| Crystal | Space group | Functional | Remark | Result |
|---|---|---|---|---|
| cubic Co₁₆Ge₇VO₃₂ | P4̄3m | DFT-HSE06 | the magnetic order is undecided | largest atomic magnetic moment 2.63 μ_B; spontaneous magnetization 0.95 T; energy gain of the FM state over the most stable alternative spin configuration 2 meV per magnetic atom |
| Cd10Ga3O16 | R-3m | DFT-r2SCAN | the magnetic order is undecided | largest atomic magnetic moment 0.22 μ_B; spontaneous magnetization 0.09 T; magnitude of the spin polarisation P at the Fermi energy 98 %; energy gain of the FM state over the most stable alternative spin configuration 1 meV per magnetic atom |